BaIn2Sn2 (space group I4/mmm) by DFT (r2SCAN) → N(E_F) with SOC 0.40 per eV per atom
Ti6IrPt (space group #200) by DFT (r2SCAN) → N(E_F) with SOC 0.76 per eV per atom, cohesive energy with SOC 5.59 eV per atom
Ca2MnIr3 (space group #166) by DFT (r2SCAN) → N(E_F) with SOC 0.74 per eV per atom, cohesive energy with SOC 4.93 eV per atom
WMo3 (space group #123) by DFT (r2SCAN) → N(E_F) with SOC 0.50 per eV per atom
Ba2RhIrGa6 (space group #12) by DFT (r2SCAN) → N(E_F) with SOC 0.27 per eV per atom
Hf3Au4Ge2 (space group #189) by DFT (r2SCAN) → N(E_F) with SOC 0.29 per eV per atom
FeVTe4 (space group #12) by r²SCAN+rVV10 → N(E_F) with SOC 0.51 per eV per atom
Ta2NbW5 (space group I4/mmm) by DFT (r2SCAN) → N(E_F) with SOC 0.40 per eV per atom, cohesive energy with SOC 7.51 eV per atom
RbAg2IrBr8 (space group #2) by r²SCAN+rVV10 → N(E_F) with SOC 0.68 per eV per atom
MgTaRu2 (space group #123) by DFT (r2SCAN) → N(E_F) with SOC 0.50 per eV per atom, cohesive energy with SOC 5.76 eV per atom
CePtGe (space group #59) by DFT (r2SCAN) → N(E_F) with SOC 0.83 per eV per atom
HfCuGeAs (space group #129) by DFT (r2SCAN) → N(E_F) with SOC 0.12 per eV per atom
Ca2AuZn2P3 (space group #194) by DFT (r2SCAN) → N(E_F) with SOC 0.04 per eV per atom
Sr4Fe3IrSi4 (space group #6) by r²SCAN+rVV10 → N(E_F) with SOC 0.42 per eV per atom
Hf2ZrSb (space group #63) by DFT (r2SCAN) → N(E_F) with SOC 0.80 per eV per atom
In5Bi3 (space group #65) by r²SCAN+rVV10 → N(E_F) with SOC 0.55 per eV per atom
NbIr3In2 (space group P4/mmm) by DFT (r2SCAN) → N(E_F) with SOC 0.53 per eV per atom
Mg6IrAu5 (space group #65) by DFT (r2SCAN) → N(E_F) with SOC 0.32 per eV per atom
Sr3MgPt3 (space group #63) by DFT (r2SCAN) → N(E_F) with SOC 0.41 per eV per atom
Ti2PdPt (space group #123) by DFT (r2SCAN) → N(E_F) with SOC 0.73 per eV per atom
Hf6InSb2 (space group #189) by DFT (r2SCAN) → N(E_F) with SOC 0.31 per eV per atom
Ag4GaSn (space group #74) by DFT (r2SCAN) → N(E_F) with SOC 0.29 per eV per atom
Fe2RhPt (space group Cmmm) by DFT (r2SCAN) → N(E_F) with SOC 0.55 per eV per atom, cohesive energy with SOC 5.15 eV per atom
PdAu3F9 (space group #9) by DFT (r2SCAN) → N(E_F) with SOC 0.10 per eV per atom
V6Mo5Sb (space group #71) by DFT (r2SCAN) → N(E_F) with SOC 0.60 per eV per atom
BaCaPtSi3 (space group #69) by DFT (r2SCAN) → N(E_F) with SOC 0.37 per eV per atom
IrCu5 (space group #12) by DFT (r2SCAN) → N(E_F) with SOC 0.54 per eV per atom, cohesive energy with SOC 4.26 eV per atom
AcAmB12 (space group P4/mmm) by DFT (r2SCAN) → N(E_F) with SOC 0.12 per eV per atom
Ca2Pd4AgSn3 (space group #115) by DFT (r2SCAN) → N(E_F) with SOC 0.45 per eV per atom
Hf4Zr4In3 (space group #71) by DFT (r2SCAN) → N(E_F) with SOC 0.65 per eV per atom
Ta2WTe2Se4 (space group #156) by r²SCAN+rVV10 → N(E_F) with SOC 0.40 per eV per atom
Sc4RuBi (space group #15) by DFT (r2SCAN) → N(E_F) with SOC 0.78 per eV per atom